Calculated properties

We ran DFT-HSE06 on potassium metagallate (Pna2₁) (using the KAlO₂ cell parameters) and found that its minimum optical phonon frequency ω_min at the Γ point (imaginary modes negative) is 58.15 cm^-1.

We ran DFT-r2SCAN on Zn2Ga2O5 (R3m) (+3% biaxial strain in the (10-10) plane, other dimensions held) and found that its minimum optical phonon frequency ω_min at the Γ point (imaginary modes negative) is 61.72 cm^-1.

We ran DFT-PBEsol on ordered Sn₀.₅Ge₀.₅S (Cm) and found that its minimum optical phonon frequency ω_min at the Γ point (imaginary modes negative) is 55.82 cm^-1.

When Co₂NiCu (I4̄m2) is calculated with DFT-PBEsol, the minimum optical phonon frequency ω_min at the Γ point (imaginary modes negative) is 191.7 cm^-1.

We ran DFT-r2SCAN on Y2BiSbTe6 (Pm) and found that its minimum optical phonon frequency ω_min at the Γ point (imaginary modes negative) is 39.94 cm^-1.

We ran PET-OMAD-S (machine-learned potential) on Si5C (P-6m2) (-2% uniaxial strain along [1-100]) and found that its minimum optical phonon frequency ω_min at the Γ point (imaginary modes negative) is 62.14 cm^-1.

We ran rev-vdW-DF2 on AlSiTe (R3̄m) ([11̄00]–[0001] shear strain: +4.5%) and found that its minimum optical phonon frequency ω_min at the Γ point (imaginary modes negative) is 41.94 cm^-1, its mean phonon thermal conductivity κph at a temperature of 300 K is 17.43 W/m·K, its lattice thermal conductivity perpendicular to the c axis at 300 K is 24.64 W/m·K, its κL along the c axis at 300 K is 3.000 W/m·K and its average κL at 300 K (isotopically pure) is 19.32 W/m·K.

We ran DFT-PBEsol on Ca₂H₂O₂ClBr (P3m1) and found that its minimum optical phonon frequency ω_min at the Γ point (imaginary modes negative) is 56.15 cm^-1, its mean electronic dielectric constant ε∞ is 3.175, its polarization-averaged long-wavelength refractive index is 1.782 and its extraordinary minus ordinary refractive index is -0.024.

We ran DFT-HSE06 on ordered Cd₀.₂₅Hg₀.₂₅Zn₀.₅Se (Cm) and found that its minimum optical phonon frequency ω_min at the Γ point (imaginary modes negative) is 28.79 cm^-1.

When CsVN2 (Fd-3m) is calculated with PET-OMAD-S (machine-learned potential), the minimum optical phonon frequency ω_min at the Γ point (imaginary modes negative) is 81.02 cm^-1.

We ran HISS on gamma-magnesium orthogermanate (uniaxial [001] strain of +1.5%) and found that its minimum optical phonon frequency ω_min at the Γ point (imaginary modes negative) is 213.0 cm^-1.

When PtS₂Cl₂ (C2/m) (uniaxial [010] strain of +0.8%) is calculated with r²SCAN+D3(BJ), the minimum optical phonon frequency ω_min at the Γ point (imaginary modes negative) is 102.7 cm^-1.

When HfZr2 (P6/mmm) (-1.5% biaxial strain in the (0001) plane) is calculated with AM05, the minimum optical phonon frequency ω_min at the Γ point (imaginary modes negative) is 81.96 cm^-1.

When CaC2-type barium peroxide (uniaxial [100] strain of -2%) is calculated with DFT-r2SCAN, the minimum optical phonon frequency ω_min at the Γ point (imaginary modes negative) is 175.7 cm^-1, the mean phonon thermal conductivity κph at a temperature of 300 K is 5.402 W/m·K, the lattice thermal conductivity perpendicular to the c axis at 300 K is 5.644 W/m·K, the κL along the c axis at 300 K is 4.919 W/m·K and the average κL at 300 K (isotopically pure) is 5.422 W/m·K.

When Zn2SnGeN4 (I-4) is calculated with DFT-HSE06, the minimum optical phonon frequency ω_min at the Γ point (imaginary modes negative) is 160.4 cm^-1.

When Nb₄V₂Mo₃ (P3̄m1) is calculated with DFT-PBEsol, the minimum optical phonon frequency ω_min at the Γ point (imaginary modes negative) is 117.3 cm^-1.

When WRh2 (Cmcm) is calculated with SevenNet-0 (machine-learned potential), the minimum optical phonon frequency ω_min at the Γ point (imaginary modes negative) is 55.66 cm^-1.

When MgCd₅Te₆ (C222) is calculated with DFT-r2SCAN, the minimum optical phonon frequency ω_min at the Γ point (imaginary modes negative) is 35.50 cm^-1.

When Ba3Ca2Bi2O2 (P-4m2) is calculated with DFT-PBEsol, the minimum optical phonon frequency ω_min at the Γ point (imaginary modes negative) is -196.6 cm^-1.

When V₂PtS₄Se₂ (C2/m) is calculated with r²SCAN+D3(BJ), the minimum optical phonon frequency ω_min at the Γ point (imaginary modes negative) is 80.19 cm^-1.

We ran DFT-HSE06 on ordered In₀.₄Al₀.₆As₀.₄Sb₀.₆ (R3m) ((0001) in-plane biaxial strain of -4.5%, no out-of-plane cell relaxation) and found that its minimum optical phonon frequency ω_min at the Γ point (imaginary modes negative) is 32.96 cm^-1.

When BaSrAg2P2 (P-3m1) (-3.6% biaxial strain in the (0001) plane, other dimensions held) is calculated with PET-MAD-S 1.6 (machine-learned potential), the minimum optical phonon frequency ω_min at the Γ point (imaginary modes negative) is 85.34 cm^-1.

We ran DFT-PBEsol on PdPt₃Ag (C2/c) and found that its minimum optical phonon frequency ω_min at the Γ point (imaginary modes negative) is 67.92 cm^-1.

We ran DFT-PBEsol on BaHSBr (P6₃mc) (using the BaHSI cell parameters) and found that its minimum optical phonon frequency ω_min at the Γ point (imaginary modes negative) is 23.80 cm^-1, its mean electronic dielectric constant ε∞ is 3.135, its polarization-averaged long-wavelength refractive index is 1.771 and its extraordinary minus ordinary refractive index is -0.102.